gallium(III) arsenide (GaAs), In_Ga-Si_As pair by HSE06 (remark: In_Ga–Si_As(0) may not be converged) => pairing energy (Fermi energy at the valence band edge, positive means attraction) 0.03 eV, pairing energy (neutral pair from neutral constituents, positive means attraction) 0.03 eV
Ca2MnIr3Ga4 (space group P-4m2) by r2SCAN => bulk modulus K 112 GPa
chalcopyrite ZnSiAs2 (space group I-42d), Ge substituting for Si, 1 in 8 by MACE-MPA-0 (machine-learned potential) => substitutional energy 0.1 eV
ordered Mg1.5Zn3.5Au2 (space group C2/m) by r2SCAN => calculated band-gap energy 0.0 eV